{"formula": "AgPdF5", "sg": "Immm, #71", "xc": "HSE06", "calculated band gap [eV]": 0.00}
{"formula": "double perovskite NaLaFeWO6", "xc": "r2SCAN+U", "remark": "without LO-TO splitting", "highest zone-center phonon frequency [cm⁻¹]": 845}
{"formula": "Cu4Ag4Al", "sg": "Cm, #8", "xc": "r2SCAN+D3(BJ)-ATM+SOC", "density of states within about 0.4 eV of the Fermi level [states/eV per atom]": 0.295}
{"formula": "uranium antimonide", "sg": "Fm-3m, #225", "xc": "HISS", "calculated band gap [eV]": 0.00, "measured": "band gap = 0 eV (NaCl type, metallic, no gap)"}
{"formula": "TiGaGe", "sg": "Cmcm", "xc": "r²SCAN", "elastic constant (C11) [GPa]": 212, "elastic constant (C12) [GPa]": 67.3, "elastic constant (C13) [GPa]": 107, "elastic constant (C22) [GPa]": 163, "elastic constant (C23) [GPa]": 59.1, "elastic constant (C33) [GPa]": 234}
{"formula": "C16H15NOS", "sg": "Cc, #9", "xc": "r2SCAN+rVV10 shifted to the HSE06 gap", "refractive index at 589 nm (along b)": 1.77, "refractive index at 589 nm (at 38° from a)": 1.81, "refractive index at 589 nm (at 38° from c)": 1.88}
{"formula": "PtS2", "sg": "R-3m", "xc": "r2SCAN+rVV10", "energy above hull [meV/atom]": 9, "cohesive energy [eV/atom]": 4.53, "density [g/cm³]": 7.23, "formation energy with spin-orbit coupling [eV/atom]": -0.438, "measured": "PtS2 (P-3m1): cohesive energy = 4.25 eV per atom (heats of formation), density = 7.85 g/cm³ (300 K), formation enthalpy = -26 kcal/mol (298 K)"}
{"formula": "ruthenium monosilicide", "sg": "P-6m2, #187", "xc": "r²SCAN", "volume [Å³ per atom]": 14.1}
{"formula": "C20H12Cd3N14S6", "sg": "P-1, #2", "xc": "r2SCAN+rVV10 shifted to the HSE06 gap", "onset of direct absorption at 1 per μm [eV]": 3.35, "calculated onset above band gap [eV]": 0.07, "onset of direct absorption at 10 per μm [eV]": 4.03, "direct absorption at 589 nm [per μm]": 0.00, "efficiency of an ideal solar cell 0.5 μm thick by direct absorption [%]": 1.9}
{"formula": "Na3TeF", "sg": "Pm-3m", "case": "at 4 GPa", "xc": "G0W0+BSE", "refractive index at 589 nm with excitons": 2.146}
{"formula": "barium nickelate", "sg": "P6_3mc, #186", "case": "substitutional vanadium impurity at the Ni site, 1 of 6 replaced", "xc": "HSE06", "calculated gap between filled and empty levels [eV]": 1.533, "net spin moment of the cell [μB]": 1, "largest spin moment on one atom [μB]": 0.846}
{"formula": "MgHgS2", "sg": "R-3m, #166", "case": "+1% (0001) biaxial strain", "xc": "PBEsol", "lowest optical phonon at the zone centre (negative if imaginary) [cm⁻¹]": 83.12, "mean electronic relative permittivity": 5.939, "long-wavelength refractive index (mean over directions)": 2.437, "birefringence (extraordinary less ordinary index)": 0.892}
{"formula": "Ta2AlC MAX phase(10-10) surface", "sg": "P6_3/mmc, #194", "case": "10.6 Å thick film", "xc": "r²SCAN", "surface energy [J/m²]": 3.17}
{"formula": "Hf4ZnGaC2", "sg": "P-6m2", "xc": "r²SCAN", "resistivity times mean free path along worst axis [×10⁻¹⁶ Ω m²]": 60.3}
{"formula": "Cd5SSe3Te", "sg": "R3m, #160", "xc": "SevenNet-l3i5 (machine-learned potential)", "lowest optical phonon at the zone centre (negative if imaginary) [cm⁻¹]": 16.72}
{"formula": "cobalt sesquiselenide", "case": "thin (0001)-oriented layer, thickness ~10 Å, Mn replacing the outermost Co atoms", "xc": "PBEsol+DMFT", "largest lasting moment of a d shell in the paramagnet [μB]": 3.075, "largest instantaneous moment of a d shell [μB]": 3.334}
{"formula": "SrMoF6", "sg": "P-1", "xc": "HSE06", "calculated band gap [eV]": 2.40}
{"formula": "hafnium aluminum oxide glass (Hf0.75Al0.25O1.875)", "xc": "r²SCAN", "remark": "a learned potential made the glass", "static dielectric constant": 15.523}
{"formula": "La3MoO7", "sg": "Cmcm, #63", "xc": "r2SCAN+U", "field gradient Vzz (Mo) [×10²¹ V/m²]": -9.66, "field gradient's asymmetry (Mo)": 0.31, "quadrupole coupling size (Mo) [MHz]": 5.14, "highest NQR line (Mo) [MHz]": 1.51}
{"formula": "SrTi2O5", "sg": "C2, #5", "xc": "r²SCAN", "isochoric specific heat at 298 K [J/(g K)]": 0.577}
{"formula": "SrPd2Tl2(113) surface", "sg": "Pnma, #62", "xc": "r²SCAN", "work function [eV]": 3.59}
{"formula": "Rh2MnGa(111) surface", "sg": "Fm-3m, #225", "case": "top layer a half layer of Mn, then Rh", "xc": "r²SCAN", "outer atoms move out from slab middle (Mn) [Å]": -0.08}
{"formula": "Rb2FeTe3O12", "sg": "R-3m", "xc": "r²SCAN", "formation energy [eV per atom]": -1.34}
{"formula": "Ni3Au3Sn2", "sg": "Pm", "case": "+1.6% biaxial strain in the (001) plane, other dimensions held", "xc": "PET-OMat-S (machine-learned potential)", "energy relative to the unstrained cell [meV/atom]": 6.537, "mean in-plane stress, positive in tension [GPa]": 3.867}